Simulation summary

| Formula | Space group | System | Theory | Average volume per atom [Å^3/atom] |
|---|---|---|---|---|
| VNpBa2O6 | C2/m | - | r2SCAN+U | 14.6 |
| Li2AgAuTiS4 | I222 | - | DFT-PBEsol | 20.1 |
| Si2CSn | Pmm2 | at 3 GPa | PET-OMat-S (machine-learned potential) | 17.0 |
| C10H18FN7STe | P-1 | - | r2SCAN+rVV10 | 10.0 |
| Fe2MoSi | I4/mmm | - | DFT-r2SCAN | 11.9 |
| IrBaGe2 | Cmcm | - | DFT-r2SCAN | 22.9 |
| InTi2HfB | P4/mmm | - | DFT-PBEsol | 16.8 |
| In3Pd2 | P-3m1 | biaxial ε∥ = -2%, (10-10) plane | DFT-PBEsol | 19.2 |